Formula  Space group  Functional  Result
hexagonal Nb4GaAlC2  P-6m2  DFT (r2SCAN)  unscreened free-electron (Drude) plasma energy 4.56 eV; lowest bare plasma energy over all polarisations 2.36 eV; lowest plasmon excitation energy 19.29 eV; fraction of incident sunlight absorbed by an opaque specimen 47 %; VLT (10 nm film) 27 %; hyperbolic spectral bandwidth Δ(ħω) 0.00 eV
hexagonal Pd6InSb2  P-62m  DFT (r2SCAN)  unscreened free-electron (Drude) plasma energy 3.62 eV; lowest bare plasma energy over all polarisations 3.44 eV; lowest plasmon excitation energy 16.44 eV; −ε′/ε″ (633 nm) 0.43; fraction of incident sunlight absorbed by an opaque specimen 38 %; VLT (10 nm film) 27 %
triclinic Pd2Pt5P2  P-1  DFT (r2SCAN)  unscreened free-electron (Drude) plasma energy 4.36 eV; lowest bare plasma energy over all polarisations 3.90 eV; −ε′/ε″ (633 nm) 0.15; fraction of incident sunlight absorbed by an opaque specimen 39 %; VLT (10 nm film) 22 %; hyperbolic spectral bandwidth Δ(ħω) 0.00 eV
tetragonal Li4Pd3  I4/mmm  DFT (r2SCAN)  unscreened free-electron (Drude) plasma energy 6.73 eV; lowest bare plasma energy over all polarisations 5.52 eV; lowest plasmon excitation energy 7.17 eV; −ε′/ε″ (633 nm) 0.69; fraction of incident sunlight absorbed by an opaque specimen 31 %; VLT (10 nm film) 39 %
Hf3Ir2CuAl3  P-62m  DFT (r2SCAN)  unscreened free-electron (Drude) plasma energy 3.48 eV; lowest bare plasma energy over all polarisations 1.22 eV; lowest plasmon excitation energy 17.38 eV; −ε′/ε″ (633 nm) 0.08; fraction of incident sunlight absorbed by an opaque specimen 42 %; VLT (10 nm film) 21 %
tetragonal BaNi6P2  P4/mmm  DFT (r2SCAN)  unscreened free-electron (Drude) plasma energy 3.17 eV; lowest bare plasma energy over all polarisations 2.15 eV; lowest plasmon excitation energy 12.74 eV; −ε′/ε″ (633 nm) 0.35; fraction of incident sunlight absorbed by an opaque specimen 40 %; VLT (10 nm film) 34 %
orthorhombic W3Mo13  Amm2  DFT (r2SCAN)  unscreened free-electron (Drude) plasma energy 7.95 eV; lowest bare plasma energy over all polarisations 7.88 eV; lowest plasmon excitation energy 11.02 eV; fraction of incident sunlight absorbed by an opaque specimen 35 %; VLT (10 nm film) 14 %; hyperbolic spectral bandwidth Δ(ħω) 0.00 eV
monoclinic La4ZnSe2S  P2/m  r²SCAN+rVV10  unscreened free-electron (Drude) plasma energy 2.33 eV; lowest bare plasma energy over all polarisations 1.97 eV; lowest plasmon excitation energy 11.75 eV; −ε′/ε″ (633 nm) 0.49; fraction of incident sunlight absorbed by an opaque specimen 52 %; VLT (10 nm film) 65 %
monoclinic Y2Zr2N3  C2/m  DFT (r2SCAN)  unscreened free-electron (Drude) plasma energy 2.72 eV; lowest bare plasma energy over all polarisations 2.41 eV; lowest plasmon excitation energy 12.99 eV; fraction of incident sunlight absorbed by an opaque specimen 52 %; VLT (10 nm film) 41 %; hyperbolic spectral bandwidth Δ(ħω) 0.00 eV
tetragonal Cr2NiRh  P4/mmm  DFT (r2SCAN)  unscreened free-electron (Drude) plasma energy 5.21 eV; lowest bare plasma energy over all polarisations 5.06 eV; lowest plasmon excitation energy 11.06 eV; fraction of incident sunlight absorbed by an opaque specimen 36 %; VLT (10 nm film) 12 %; hyperbolic spectral bandwidth Δ(ħω) 0.00 eV
monoclinic Ag5ZnGa4  C2/m  DFT (r2SCAN)  unscreened free-electron (Drude) plasma energy 6.56 eV; lowest bare plasma energy over all polarisations 5.97 eV; lowest plasmon excitation energy 10.41 eV; −ε′/ε″ (633 nm) 0.79; fraction of incident sunlight absorbed by an opaque specimen 23 %; VLT (10 nm film) 16 %
orthorhombic Gd4C2Br3  Pnma  DFT (r2SCAN)  unscreened free-electron (Drude) plasma energy 1.96 eV; lowest bare plasma energy over all polarisations 0.04 eV; lowest plasmon excitation energy 16.56 eV; fraction of incident sunlight absorbed by an opaque specimen 74 %; VLT (10 nm film) 64 %; hyperbolic spectral bandwidth Δ(ħω) 0.61 eV